## RhLa in P6_3/mmc
DFT-r2SCAN results
DOS(EF): 0.32 per eV per atom